DFT results

Within r²SCAN, Y<sub>2</sub>Au<sub>2</sub>In (No. 127) is found to have an intraband plasma frequency Ω<sub>p</sub> of 4.0 eV, a root-mean-square Fermi velocity of 0.45 ×10⁶ m/s, a spin-summed density of states at the Fermi energy of 0.70 per eV per atom, an EPC constant λ of 0.59, a transport electron-phonon coupling constant of 0.72 and an energy below which phonons contribute 50% of the transport coupling constant λ<sub>tr</sub> of 8.3 meV.

Ni<sub>6</sub>BP<sub>2</sub> (No. 189) was studied in r²SCAN, where its intraband plasma frequency Ω<sub>p</sub> equals 3.8 eV, its root-mean-square Fermi velocity equals 0.51 ×10⁶ m/s, its spin-summed density of states at the Fermi energy equals 0.21 per eV per atom, its EPC constant λ equals 0.15, its transport electron-phonon coupling constant equals 0.16 and its energy below which phonons contribute 50% of the transport coupling constant λ<sub>tr</sub> equals 20 meV.

Within r²SCAN, Hf<sub>3</sub>C<sub>2</sub>N (No. 164) is found to have an intraband plasma frequency Ω<sub>p</sub> of 5.5 eV, a root-mean-square Fermi velocity of 0.98 ×10⁶ m/s, an electron–phonon coupling-weighted log-average phonon energy ħω_log of 35 meV, a root-mean-square phonon energy ħω_2 weighted by electron–phonon coupling of 51 meV, a λ⟨(ħω)²⟩ of 730 meV² and an energy below which phonons contribute 50% of the EPC constant λ of 49 meV.

Within PBEsol with spin–orbit coupling, Ba4PtGa3 (Pmm2) is found to have an intraband plasma frequency Ω<sub>p</sub> of 2.2 eV, a root-mean-square Fermi velocity of 0.27 ×10⁶ m/s, an electron–phonon coupling-weighted log-average phonon energy ħω_log of 6.6 meV, a root-mean-square phonon energy ħω_2 weighted by electron–phonon coupling of 8.6 meV, a λ⟨(ħω)²⟩ of 59 meV² and an energy below which phonons contribute 50% of the EPC constant λ of 6.6 meV.

Within r²SCAN, ordered TiGe<sub>0.25</sub>Si<sub>0.75</sub> (No. 11) is found to have an intraband plasma frequency Ω<sub>p</sub> of 2.3 eV, a root-mean-square Fermi velocity of 0.36 ×10⁶ m/s, a spin-summed density of states at the Fermi energy of 0.23 per eV per atom, an EPC constant λ of 0.12, a transport electron-phonon coupling constant of 0.12 and an energy below which phonons contribute 50% of the transport coupling constant λ<sub>tr</sub> of 29 meV.

Within r²SCAN, ordered Hf<sub>0.5</sub>Zr<sub>0.5</sub>C (No. 123) is found to have a ħω_p,a of 3.3 eV and an ω<sub>p</sub> (E ∥ c) of 3.4 eV.

Within PBEsol with spin–orbit coupling, HfZnGaAl (No. 47) is found to have an intraband plasma frequency Ω<sub>p</sub> of 5.9 eV, a root-mean-square Fermi velocity of 0.93 ×10⁶ m/s, an electron–phonon coupling-weighted log-average phonon energy ħω_log of 18 meV, a root-mean-square phonon energy ħω_2 weighted by electron–phonon coupling of 22 meV, a λ⟨(ħω)²⟩ of 100 meV² and an energy below which phonons contribute 50% of the EPC constant λ of 17 meV.

ZrTaC<sub>2</sub> (No. 166) was studied in r²SCAN, where its ħω_p,a equals 6.1 eV and its ω<sub>p</sub> (E ∥ c) equals 6.5 eV.

Within PBEsol with spin–orbit coupling, SrHg2In2 (I4/mmm) is found to have an intraband plasma frequency Ω<sub>p</sub> of 5.3 eV, a root-mean-square Fermi velocity of 0.87 ×10⁶ m/s, a spin-summed density of states at the Fermi energy of 0.37 per eV per atom, an EPC constant λ of 0.49, a transport electron-phonon coupling constant of 0.47 and an energy below which phonons contribute 50% of the transport coupling constant λ<sub>tr</sub> of 5.7 meV.